DFT results

r²SCAN run on hexagonal Sc2Y (P6/mmm) finished: unit cell volume (Z = 1) = 82.31 Å³